Simulation summary

- Ni4LiO5 in C2/m: r²SCAN DOS at the Fermi level 0.482 per eV per atom